{"formula": "InAuAs2", "sg": "P2/m", "xc": "DFT (PBEsol)", "lowest zone-center optical phonon frequency (negative if imaginary) [cm^-1]": 67.25, "λ_e-ph": 0.706, "electronic mean free path ℓ at 300 K [nm]": 6.223}
{"formula": "Mn2FeSi", "sg": "I4/mmm", "xc": "r2SCAN meta-GGA", "remark": "doubtful: the cell may not be fully relaxed", "largest atomic spin magnetic moment [Bohr magnetons]": 3.176}
{"formula": "melt-quenched amorphous Al2O3", "case": "Gd substituting for Al", "xc": "HSE06 hybrid DFT", "remark": "this method failed its lab check; a learned potential made the glass; the carrier often lies away from the defect; often metastable", "σ[ε(0/-1)] over sites, level referenced to the VBM [eV]": 0.33}
{"formula": "Mg2P2Se6", "sg": "R-3", "case": "Br substituting for Se, under the most favorable growth conditions for the defect", "xc": "r2SCAN+rVV10 with HSE06 band edges", "E_form (E_F at midgap) [eV]": 1.35}
{"formula": "K2U3O9", "sg": "P-3m1", "xc": "r2SCAN meta-GGA", "calculated band-gap energy [eV]": 0.00}
{"formula": "CaV4O10", "sg": "Pmm2", "xc": "r2SCAN+U", "MFA critical temperature T_c [K]": 91, "paramagnetic Curie–Weiss temperature [K]": -97, "magnon band width [meV]": 39, "highest magnon speed [km s⁻¹]": 13}
{"formula": "Y3Mg3Ir2Cu", "sg": "P-62m", "xc": "r2SCAN meta-GGA", "DOS at the Fermi level [per eV per atom]": 0.62}
{"formula": "Zr6IrN4", "sg": "Cmcm", "xc": "r2SCAN meta-GGA", "N(E_F) with SOC [per eV per atom]": 0.37, "cohesive energy including spin-orbit coupling [eV atom⁻¹]": 6.99}
{"formula": "wurtz-kesterite Ag2ZnSiS4", "case": "Si-on-Zn antisite defect", "xc": "r2SCAN with HSE06 band edges", "remark": "further charges may be stable", "PL FWHM (300 K, hole capture, initial charge +1) [eV]": 0.52}
{"formula": "BaFe2IrO6(O2)", "sg": "P-1", "case": "(001) face, terminated by a half-occupied layer of Ba, with O beneath", "xc": "r2SCAN meta-GGA", "local magnetic moment of the topmost Fe atoms [Bohr magnetons]": 2.71, "local magnetic moment of the topmost Ir atoms [Bohr magnetons]": 0.69}
{"formula": "MgAu8Ge2", "sg": "C2/m", "xc": "r2SCAN meta-GGA", "ρλ along the worst axis [×10⁻¹⁶ Ω m²]": 17.7}
{"formula": "La4S2TeSeH4", "sg": "C2/m", "case": "+1.5% biaxial strain parallel to (010), zero out-of-plane strain", "xc": "r2SCAN meta-GGA", "mean nearest-neighbour (NN) spacing [Å]": 2.632, "minimum first-shell coordination distance d_min of S [Å]": 3.041, "distance from S to its farthest first-shell neighbor [Å]": 3.133}
{"formula": "Sc3Rh3GeAs2", "sg": "P-62m", "xc": "r2SCAN meta-GGA", "As quadrupolar coupling magnitude [MHz]": 71.0, "highest NQR transition frequency for As [MHz]": 35.5}
{"formula": "C14H14BrNO5", "sg": "P2_1", "xc": "r2SCAN+rVV10 shifted to the HSE06 gap", "long-wavelength index of refraction": 1.72, "high-frequency dielectric constant": 2.94, "n(589 nm)": 1.75, "Δn (long-wavelength limit)": 0.237, "birefringence (λ = 589 nm)": 0.265, "constringence": 28}
{"formula": "SrIrCu", "sg": "Imma", "xc": "r2SCAN meta-GGA", "elastic constant C44 [GPa]": 53.4, "elastic constant C55 [GPa]": 45.5, "elastic constant C66 [GPa]": 34.3}
{"formula": "NaSmGeO4", "sg": "Pnma", "case": "at 600 K", "xc": "r2SCAN meta-GGA", "median phonon MFP for thermal transport [nm]": 11, "median group velocity of heat-carrying phonons [km s⁻¹]": 2.6, "median τ of heat-carrying phonons [ps]": 4.5}